FeCrO<sub>3</sub> (space group #148) | r2SCAN | Curie temperature: 509 K | mean field temperature: 641 K | Curie Weiss temperature: -511 K | magnon bandwidth: 118 meV | spin wave stiffness: 636 meV Å² | exchange stiffness: 10 pJ/m